First-principles data

[PBE+U] Mn4F15 (manganese fluoride) (C2): volume of the unit cell (38 atoms) = 552.1 Å³
[SevenNet-l3i5 (machine-learned potential)] TaW2N3 (P-3m1): volume of the unit cell = 61.00 Å³, number of formula units Z = 1
[r²SCAN] V3Re3BeSi2 (vanadium rhenium beryllium silicide) (P-62m): volume of the unit cell = 114.9 Å³, number of formula units Z = 1
[SevenNet-l3i5 (machine-learned potential)] iron palladium (FePd) (R-3m): volume of the unit cell (hexagonal axes) = 84.60 Å³, number of formula units Z = 3
[MACE-MPA-0 (machine-learned potential)] LaLuScAu3 (I4/mmm): volume of the unit cell = 544.9 Å³, number of formula units Z = 4, volume per atom = 22.70 Å³
[r²SCAN] Ba2CoPtN (barium cobalt platinum nitride) (P4/mmm): volume of the unit cell = 115.0 Å³, number of formula units Z = 1
[PET-OMat-S (machine-learned potential)] MgVCrO4 (Imma): volume of the unit cell (Z = 4) = 310.9 Å³
[r2SCAN+U] CsNiPdF5 (cesium nickel palladium fluoride) (Imma): volume of the unit cell (32 atoms) = 514.6 Å³, volume per atom = 16.08 Å³
[r²SCAN] ScZrP2 (Imma): volume of the unit cell (Z = 8) = 595.5 Å³
[r2SCAN+rVV10] Y2Sc2AlN5 (yttrium scandium aluminum nitride) (Immm): volume of the unit cell (20 atoms) = 244.0 Å³
[HSE] Na2Ga2GeSn (P-6m2): volume of the unit cell = 128.3 Å³, number of formula units Z = 1, volume per atom = 21.38 Å³
[r²SCAN] intermetallic Co4Rh5Pt (Amm2): volume of the unit cell = 260.6 Å³, number of formula units Z = 2, volume per atom = 13.03 Å³
[r²SCAN] Mg2Fr4TeSe3 (Cm): volume of the unit cell = 824.6 Å³, number of formula units Z = 2
[r2SCANh] Ni7FeO8 (Fm-3m): volume of the unit cell (64 atoms) = 584.3 Å³
[r²SCAN] intermetallic TaCrCo (Imma): volume of the unit cell = 159.1 Å³, number of formula units Z = 4
[GGA-PBEsol] ordered Ta1.75Nb0.25Au (I4mm): volume of the unit cell = 416.2 Å³, number of atoms in the cell = 24
[r²SCAN] intermetallic HfV2 (P63/mmc): volume of the unit cell = 200.0 Å³, number of atoms in the cell = 12
[r²SCAN] intermetallic Hf3Ga4 (Cmcm): volume of the unit cell = 499.8 Å³, number of formula units Z = 4, volume per atom = 17.85 Å³
[GGA-PBEsol] Cd2SiGeP3Sb (P1): volume of the unit cell = 187.5 Å³, number of formula units Z = 1, volume per atom = 23.44 Å³
[r²SCAN] AcBN2 (P-1): volume of the unit cell (24 atoms) = 335.0 Å³
[r²SCAN] NiPtSn2 (Pnnm): volume of the unit cell (8 atoms) = 150.2 Å³, volume per atom = 18.78 Å³
[GGA-PBE] CaMgGeSe3 (P-6): volume of the unit cell (Z = 1) = 155.6 Å³
[r²SCAN] Ti4Pt2C3 (titanium platinum carbide) (P-3m1): volume of the unit cell = 109.0 Å³, number of formula units Z = 1
[GGA-PBEsol] zinc-blende boron monophosphide: volume of the unit cell (8 atoms) = 92.37 Å³
[HSE] SnCd4SiO8 (P2/m): volume of the unit cell = 166.2 Å³, number of formula units Z = 1, volume per atom = 11.87 Å³
[r2SCAN+rVV10] Tl2TiO3 (Pnma): volume of the unit cell = 446.9 Å³, number of formula units Z = 4, volume per atom = 18.62 Å³
[r²SCAN] FeBi3O7 (iron bismuth oxide) (C2221) (remark: not the ground state): volume of the unit cell = 603.0 Å³, number of atoms in the cell = 44
[PET-OMat-S (machine-learned potential)] hcp metallic silver (P63/mmc): volume of the unit cell = 35.70 Å³, number of atoms in the cell = 2, volume per atom = 17.85 Å³
[GGA-PBEsol] Cd4Mg2Se3Te3 (P3m1): volume of the unit cell = 365.4 Å³, number of formula units Z = 1
[r2SCAN+rVV10] SrBi2O6 (strontium bismuth oxide) (P-31m): volume of the unit cell (9 atoms) = 142.0 Å³
[r2SCAN+rVV10] Co2B2O3Se3 (P-1): volume of the unit cell (80 atoms) = 1147 Å³
[GGA-PBEsol] Zr2V2Ge3 (C2/m): volume of the unit cell = 232.8 Å³, number of formula units Z = 2